perovskite YTiO3
functional: r²SCANh
r2SCANh band gap: 1.45 eV
Eg,dir − Eg (r2SCANh): 0.08 eV
expt.: band gap = 1.0 eV (orthorhombic perovskite, Mott gap)